Simulation summary

Co7Ir3 intermetallic [No. 38]
functional: r2SCAN
magnetic moment per formula unit: 15.09 μB

Cs2Hg3Te4 (cesium mercury telluride) [No. 72]
functional: PBE
magnetic moment per formula unit: 0.00 μB

MnAuZn2 [Fm-3m]
functional: r2SCAN
magnetic moment per formula unit: 4.1 μB

Sc2Mo6O21 [R-3]
functional: r2SCAN
magnetic moment per formula unit: 0.00 μB

MgMnZr2O6 (magnesium manganese zirconium oxide) [No. 146]
functional: r2SCAN
magnetic moment per formula unit: 0.00 μB

BaAuInO4 (barium gold indium oxide) [No. 140]
functional: r2SCAN
magnetic moment per formula unit: 0.00 μB

antiperovskite La3InN [Pm-3m]
functional: r2SCAN
magnetic moment per formula unit: 0.00 μB

PtSnS [Pca21]
functional: r2SCAN
magnetic moment per formula unit: 0.00 μB